DFT results

ordered LaSe0.25S0.75 (space group Cmmm, orthorhombic) by r²SCAN+rVV10 => convex hull distance ΔE_hull 4 meV per atom, E_coh 6.02 eV/atom, D(EF) 0.54 per eV per atom, unrenormalised electronic heat capacity coefficient 2.54 mJ/(mol K²), crystal density 5.84 g/cm3
In2GaBi (space group P4/mmm) by r²SCAN+rVV10 => convex hull distance ΔE_hull 132 meV per atom, E_coh 2.61 eV/atom, D(EF) 0.48 per eV per atom, unrenormalised electronic heat capacity coefficient 4.52 mJ/(mol K²), crystal density 8.20 g/cm3, formation energy per atom including spin-orbit coupling 0.112 eV/atom